{"compound": "PdAl3F12", "space_group": "P-1", "method": "DFT-r2SCAN", "remark": "the magnetic order is undecided", "net magnetization [μB per atom]": 0.1}